Simulation summary

FeNi4Ru in P-1 by r2SCAN meta-GGA → density of states at the Fermi energy 0.93 per eV per atom